Simulation summary

1. tetragonal BaB₂C₂ (P4/mbm): DFT (r2SCAN) volume per atom 13 A^3/atom